Si: the Si(001) surface with 3 O added, structure a8d66b
functional: PBEsol
E − E_initial: -4.49 eV

HfO2: the (−111) surface of monoclinic HfO2 with 2 F and 1 H added, structure a30c7d
functional: PBEsol
E − E_initial: -2.05 eV